crystal; symmetry; theory; conventional cell volume (24 atoms) [Å³]
tetragonal WCaO4; I4_1/a; r²SCAN; 311.7